| Crystal | Space group | Method | Result |
|---|---|---|---|
| hexagonal YNi$_{6}$Ge$_{4}$ | P-6m2 | r²SCAN | ε$_{2}$^inter(3 eV) 13; ε$_{2}$^inter(5 eV) 10 |
| monoclinic Pt$_{5}$Ag$_{6}$ | C2/m | r²SCAN | ε$_{2}$^inter(0.5 eV) 56; ε$_{2}$^inter(0.75 eV) 42; ε$_{2}$^inter(1 eV) 36; ε$_{2}$^inter(1.25 eV) 33; ε$_{2}$^inter(1.5 eV) 26; ε$_{2}$^inter(2 eV) 18 |
| rhombohedral Hf$_{3}$N | R-3c | r²SCAN | ε$_{2}$^inter(3 eV) 13; ε$_{2}$^inter(5 eV) 6.7 |
| orthorhombic VMn$_{3}$Ru$_{4}$ | Pmmm | r²SCAN | ε$_{2}$^inter(0.5 eV) 78; ε$_{2}$^inter(0.75 eV) 45; ε$_{2}$^inter(1 eV) 39; ε$_{2}$^inter(1.25 eV) 35; ε$_{2}$^inter(1.5 eV) 35; ε$_{2}$^inter(2 eV) 35 |
| orthorhombic YSc$_{3}$S$_{4}$ | Cmmm | r²SCAN | ε$_{2}$^inter(0.5 eV) 8.0; ε$_{2}$^inter(0.75 eV) 3.1; ε$_{2}$^inter(1 eV) 2.1; ε$_{2}$^inter(1.25 eV) 1.8; ε$_{2}$^inter(1.5 eV) 1.6; ε$_{2}$^inter(2 eV) 1.4 |
| monoclinic NiThI | C2/m | r²SCAN+rVV10 | ε$_{2}$^inter(0.5 eV) 17; ε$_{2}$^inter(0.75 eV) 17; ε$_{2}$^inter(1 eV) 13; ε$_{2}$^inter(1.25 eV) 7.9; ε$_{2}$^inter(1.5 eV) 6.4; ε$_{2}$^inter(2 eV) 6.9 |
| tetragonal Ca$_{2}$Ag$_{3}$AuGa$_{4}$ | P-4m2 | r²SCAN | ε$_{2}$^inter(0.5 eV) 101; ε$_{2}$^inter(0.75 eV) 48; ε$_{2}$^inter(1 eV) 27; ε$_{2}$^inter(1.25 eV) 21; ε$_{2}$^inter(1.5 eV) 20; ε$_{2}$^inter(2 eV) 11 |
| tetragonal MgPd$_{14}$Sn | P4/mmm | r²SCAN | ε$_{2}$^inter(3 eV) 9.7; ε$_{2}$^inter(5 eV) 5.1 |
| trigonal La$_{2}$Co$_{4}$GaAl | P-3m1 | r²SCAN | ε$_{2}$^inter(0.5 eV) 36; ε$_{2}$^inter(0.75 eV) 38; ε$_{2}$^inter(1 eV) 34; ε$_{2}$^inter(1.25 eV) 35; ε$_{2}$^inter(1.5 eV) 24; ε$_{2}$^inter(2 eV) 16 |
| rhombohedral MgHf$_{2}$C | R-3m | r²SCAN | ε$_{2}$^inter(3 eV) 9.3; ε$_{2}$^inter(5 eV) 5.5 |
| rhombohedral Sr$_{3}$Pd$_{2}$Ag$_{7}$ | R-3m | r²SCAN | ε$_{2}$^inter(0.5 eV) 75; ε$_{2}$^inter(0.75 eV) 49; ε$_{2}$^inter(1 eV) 31; ε$_{2}$^inter(1.25 eV) 19; ε$_{2}$^inter(1.5 eV) 12; ε$_{2}$^inter(2 eV) 6.7 |
| V2RuSi | Ama2 | r²SCAN | ε$_{2}$^inter(3 eV) 24; ε$_{2}$^inter(5 eV) 10 |
| tetragonal Y$_{5}$PdZn$_{4}$ | P4/mmm | r²SCAN | ε$_{2}$^inter(0.5 eV) 36; ε$_{2}$^inter(0.75 eV) 32; ε$_{2}$^inter(1 eV) 27; ε$_{2}$^inter(1.25 eV) 18; ε$_{2}$^inter(1.5 eV) 17; ε$_{2}$^inter(2 eV) 14 |
| hexagonal Ag$_{3}$In$_{5}$ | P6$_{3}$/mcm | r²SCAN | ε$_{2}$^inter(3 eV) 5.2; ε$_{2}$^inter(5 eV) 1.5 |
| tetragonal Pt$_{5}$InSb | P4/mmm | r²SCAN | ε$_{2}$^inter(3 eV) 11; ε$_{2}$^inter(5 eV) 6.2 |
| tetragonal Ba$_{5}$MgZn$_{4}$ | P4/mmm | r²SCAN | ε$_{2}$^inter(0.5 eV) 40; ε$_{2}$^inter(0.75 eV) 31; ε$_{2}$^inter(1 eV) 24; ε$_{2}$^inter(1.25 eV) 16; ε$_{2}$^inter(1.5 eV) 10; ε$_{2}$^inter(2 eV) 13 |
| monoclinic Mg$_{4}$PdBi | C2/c | r²SCAN | ε$_{2}$^inter(3 eV) 13; ε$_{2}$^inter(5 eV) 3.6 |
| TmNi2Si2 | I4/mmm | r²SCAN | ε$_{2}$^inter(0.5 eV) 51; ε$_{2}$^inter(0.75 eV) 44; ε$_{2}$^inter(1 eV) 26; ε$_{2}$^inter(1.25 eV) 16; ε$_{2}$^inter(1.5 eV) 13; ε$_{2}$^inter(2 eV) 9.6 |
| cubic ZrPdCuZn | F-43m | r²SCAN | ε$_{2}$^inter(3 eV) 11; ε$_{2}$^inter(5 eV) 15 |
| CaCu6Sb2 | P4/mmm | r²SCAN | ε$_{2}$^inter(0.5 eV) 47; ε$_{2}$^inter(0.75 eV) 31; ε$_{2}$^inter(1 eV) 27; ε$_{2}$^inter(1.25 eV) 23; ε$_{2}$^inter(1.5 eV) 16; ε$_{2}$^inter(2 eV) 11 |
| hexagonal YRh$_{3}$Ge$_{2}$ | P6$_{3}$/mmc | r²SCAN | ε$_{2}$^inter(3 eV) 14; ε$_{2}$^inter(5 eV) 6.5 |
| hexagonal SrAuAl | P6$_{3}$/mmc | r²SCAN | ε$_{2}$^inter(3 eV) 2.2; ε$_{2}$^inter(5 eV) 4.8 |
| orthorhombic ScHf$_{3}$Co$_{2}$ | Pmc2$_{1}$ | r²SCAN | ε$_{2}$^inter(0.5 eV) 51; ε$_{2}$^inter(0.75 eV) 27; ε$_{2}$^inter(1 eV) 21; ε$_{2}$^inter(1.25 eV) 21; ε$_{2}$^inter(1.5 eV) 23; ε$_{2}$^inter(2 eV) 22 |
| orthorhombic Mo$_{3}$NiB$_{3}$ | Cmcm | r²SCAN | ε$_{2}$^inter(0.5 eV) 66; ε$_{2}$^inter(0.75 eV) 59; ε$_{2}$^inter(1 eV) 46; ε$_{2}$^inter(1.25 eV) 37; ε$_{2}$^inter(1.5 eV) 32; ε$_{2}$^inter(2 eV) 29 |